Computed values

formula & symmetry & method & remark & result \\
\hline
NaTl2SbO6 & R3 & r²SCAN & - & hull distance 27 meV per atom; cohesive energy E$_c$ 3.74 eV atom⁻¹; density 8.07 g cm⁻³; ΔH$_f$ (incl. SOC) -1.235 eV atom⁻¹ \\
AcCuIrO$_5$ & P-1, triclinic & r²SCAN & - & hull distance 17 meV per atom; cohesive energy E$_c$ 5.36 eV atom⁻¹; density 9.25 g cm⁻³; ΔH$_f$ (incl. SOC) -1.773 eV atom⁻¹ \\
Sr$_3$Cu$_2$O$_4$Cl$_2$ & I4/mmm, tetragonal & r²SCAN & - & hull distance 0.0 meV per atom; cohesive energy E$_c$ 4.69 eV atom⁻¹; density 4.95 g cm⁻³ \\
SrHf(AsO$_4$)$_2$ & P-3, trigonal & r²SCAN & - & hull distance 40 meV per atom; cohesive energy E$_c$ 5.41 eV atom⁻¹; density 5.01 g cm⁻³; ΔH$_f$ (incl. SOC) -2.359 eV atom⁻¹ \\
KCu$_7$CdO$_2$(SeO$_3$)$_2$Cl$_9$ & C2/m, monoclinic & r²SCAN & - & hull distance 11 meV per atom; cohesive energy E$_c$ 3.40 eV atom⁻¹; density 3.83 g cm⁻³ \\
Rb$_3$HoY$_2$Te$_6$ & C2/m, monoclinic & r2SCAN+rVV10 & 4f levels left out & hull distance 0.0 meV per atom; density 5.16 g cm⁻³; ΔH$_f$ (incl. SOC) -1.641 eV atom⁻¹ \\
Na$_3$NbS$_4$ & Fdd2, orthorhombic & r²SCAN & - & hull distance 0.0 meV per atom; cohesive energy E$_c$ 4.01 eV atom⁻¹; density 2.52 g cm⁻³ \\
Ce$_2$N$_2$S & P-3m1, trigonal & r²SCAN & - & hull distance 0.0 meV per atom; cohesive energy E$_c$ 6.06 eV atom⁻¹; density 6.35 g cm⁻³ \\